{"formula": "Al8N4AsP3", "sg": "Cm", "xc": "HSE06 hybrid DFT", "unit cell volume [Å³]": 472.0, "number of formula units Z": 2}
{"formula": "orthorhombic tridymite (SiO2)", "sg": "C2221", "xc": "AM05", "unit-cell volume [Å³]": 333.9, "number of formula units Z": 8, "volume per atom [Å³]": 13.91}
{"formula": "Cd3PbSe2Te2", "sg": "Fmm2", "xc": "DFT (PBEsol)", "unit cell volume [Å³]": 1063, "number of formula units Z": 4}
{"formula": "KCu3S2", "sg": "C2/m", "xc": "r2SCANh", "unit-cell volume [Å³]": 428.6, "number of atoms in the cell": 24}
{"formula": "BaMn2SbAs", "sg": "I4mm", "xc": "PET-OMat-S (machine-learned potential)", "remark": "not the ground state", "unit cell volume (10 atoms) [Å³]": 221.9}
{"formula": "As2O5", "sg": "P41212", "xc": "r2SCAN meta-GGA", "volume of the unit cell (28 atoms) [Å³]": 344.4}
{"formula": "Ag2NiGa2Te5", "sg": "C2", "xc": "r2SCANh", "unit-cell volume [Å³]": 591.2, "number of atoms in the cell": 20}
{"formula": "Na8GaNbO8", "sg": "C2/m", "xc": "DFT-LDA", "volume of the unit cell [Å³]": 517.2, "number of formula units Z": 2, "volume per atom [Å³]": 14.37}